DFT results

We ran r2SCAN on Ge3SiTi2 in C2221, No. 20 and found that its mean linear expansion coefficient α at 100 K is 6.7 10⁻⁶/K, its mean linear expansion coefficient α at 200 K is 10.6 10⁻⁶/K, its mean linear expansion coefficient α at 300 K is 11.8 10⁻⁶/K, its mean linear expansion coefficient α at 400 K is 12.2 10⁻⁶/K, its mean linear expansion coefficient α at 500 K is 12.5 10⁻⁶/K and its mean linear expansion coefficient α at 700 K is 12.7 10⁻⁶/K.
In experiments on SiC (phase not stated), the linear thermal expansion coefficient is 4.7 10⁻⁶/K (293 to 1773 K). When 15R-silicon carbide is calculated with r2SCAN, the mean linear expansion coefficient α at 100 K is 0.2 10⁻⁶/K, the mean linear expansion coefficient α at 200 K is 1.2 10⁻⁶/K, the mean linear expansion coefficient α at 300 K is 2.4 10⁻⁶/K, the mean linear expansion coefficient α at 400 K is 3.3 10⁻⁶/K, the mean linear expansion coefficient α at 500 K is 3.9 10⁻⁶/K and the mean linear expansion coefficient α at 700 K is 4.6 10⁻⁶/K.
We ran r2SCAN on Al2C3Hf5 in R-3m, No. 166 and found that its mean linear expansion coefficient α at 1000 K is 7.8 10⁻⁶/K and its mean linear expansion coefficient α at 1300 K is 7.9 10⁻⁶/K.
We ran r2SCAN on C4Ti3V in Cmmm, No. 65 and found that its mean linear expansion coefficient α at 100 K is 2.2 10⁻⁶/K, its mean linear expansion coefficient α at 200 K is 5.1 10⁻⁶/K, its mean linear expansion coefficient α at 300 K is 6.8 10⁻⁶/K, its mean linear expansion coefficient α at 400 K is 7.7 10⁻⁶/K, its mean linear expansion coefficient α at 500 K is 8.2 10⁻⁶/K and its mean linear expansion coefficient α at 700 K is 8.7 10⁻⁶/K.
We ran r2SCAN on L12-ordered AgCu3 and found that its mean linear expansion coefficient α at 1000 K is 17.7 10⁻⁶/K.
When Si2ON2 in Cmc21 is calculated with r2SCAN, the mean linear expansion coefficient α at 1000 K is 3.3 10⁻⁶/K and the mean linear expansion coefficient α at 1300 K is 3.5 10⁻⁶/K.
Experiment gives LaLuO3 (Pnma) a linear thermal expansion coefficient of 4.1 10⁻⁶/K (perovskite, 298 to 1273 K, average over range). We ran r2SCAN on perovskite lanthanum lutetium oxide and found that its mean linear expansion coefficient α at 100 K is 3.9 10⁻⁶/K, its mean linear expansion coefficient α at 200 K is 6.3 10⁻⁶/K, its mean linear expansion coefficient α at 300 K is 7.4 10⁻⁶/K, its mean linear expansion coefficient α at 400 K is 8.0 10⁻⁶/K, its mean linear expansion coefficient α at 500 K is 8.3 10⁻⁶/K and its mean linear expansion coefficient α at 700 K is 8.6 10⁻⁶/K.
We ran r2SCAN on CoGeY in Pnma, No. 62 and found that its mean linear expansion coefficient α at 100 K is 8.2 10⁻⁶/K, its mean linear expansion coefficient α at 200 K is 11.3 10⁻⁶/K, its mean linear expansion coefficient α at 300 K is 12.1 10⁻⁶/K, its mean linear expansion coefficient α at 400 K is 12.4 10⁻⁶/K, its mean linear expansion coefficient α at 500 K is 12.6 10⁻⁶/K and its mean linear expansion coefficient α at 700 K is 12.7 10⁻⁶/K.
We ran r2SCAN on tau4-Al3FeSi2 in Pbcn, No. 60 and found that its mean linear expansion coefficient α at 100 K is 4.3 10⁻⁶/K, its mean linear expansion coefficient α at 200 K is 8.8 10⁻⁶/K, its mean linear expansion coefficient α at 300 K is 10.4 10⁻⁶/K, its mean linear expansion coefficient α at 400 K is 11.1 10⁻⁶/K, its mean linear expansion coefficient α at 500 K is 11.5 10⁻⁶/K and its mean linear expansion coefficient α at 700 K is 11.8 10⁻⁶/K.
When GeSc4Te3 in Cmmm, No. 65 is calculated with r2SCAN, the mean linear expansion coefficient α at 1000 K is 13.7 10⁻⁶/K and the mean linear expansion coefficient α at 1300 K is 13.9 10⁻⁶/K.
We ran r2SCAN on BaSnSi3O9 in P-6c2 and found that its mean linear expansion coefficient α at 1300 K is 4.5 10⁻⁶/K.
When YCu2Ge2 in I4/mmm is calculated with r2SCAN, the mean linear expansion coefficient α at 100 K is 10.1 10⁻⁶/K, the mean linear expansion coefficient α at 200 K is 13.4 10⁻⁶/K, the mean linear expansion coefficient α at 300 K is 14.3 10⁻⁶/K, the mean linear expansion coefficient α at 400 K is 14.6 10⁻⁶/K, the mean linear expansion coefficient α at 500 K is 14.8 10⁻⁶/K and the mean linear expansion coefficient α at 700 K is 15.0 10⁻⁶/K.
When La3O6Y in R-3, No. 148 is calculated with r2SCAN, the mean linear expansion coefficient α at 1000 K is 8.6 10⁻⁶/K and the mean linear expansion coefficient α at 1300 K is 8.6 10⁻⁶/K.
In experiments on SrWO4 (I41/a), the linear thermal expansion coefficient is 5.86 10⁻⁶/K (scheelite, in the basal plane, 303 K, X-ray powder diffraction). We ran r2SCAN on scheelite strontium tungstate and found that its mean linear expansion coefficient α at 100 K is 7.5 10⁻⁶/K, its mean linear expansion coefficient α at 200 K is 10.7 10⁻⁶/K, its mean linear expansion coefficient α at 300 K is 11.8 10⁻⁶/K, its mean linear expansion coefficient α at 400 K is 12.4 10⁻⁶/K, its mean linear expansion coefficient α at 500 K is 12.7 10⁻⁶/K and its mean linear expansion coefficient α at 700 K is 13.0 10⁻⁶/K.
When MgPPd5 in P4/mmm, No. 123 is calculated with r2SCAN, the mean linear expansion coefficient α at 100 K is 7.5 10⁻⁶/K, the mean linear expansion coefficient α at 200 K is 10.6 10⁻⁶/K, the mean linear expansion coefficient α at 300 K is 11.5 10⁻⁶/K, the mean linear expansion coefficient α at 400 K is 11.9 10⁻⁶/K, the mean linear expansion coefficient α at 500 K is 12.1 10⁻⁶/K and the mean linear expansion coefficient α at 700 K is 12.2 10⁻⁶/K.
When SC16 gallium(III) arsenide in Pa-3, No. 205 is calculated with r2SCAN, the mean linear expansion coefficient α at 1000 K is 9.4 10⁻⁶/K and the mean linear expansion coefficient α at 1300 K is 9.4 10⁻⁶/K.
When Al4C4Hf in P-3m1, No. 164 is calculated with r2SCAN, the mean linear expansion coefficient α at 1000 K is 8.1 10⁻⁶/K and the mean linear expansion coefficient α at 1300 K is 8.2 10⁻⁶/K.